crystal, symmetry, theory, unit cell volume (Z = 4) [Å³]
intermetallic HfPt2Zn, Fm-3m, r2SCAN, 260.8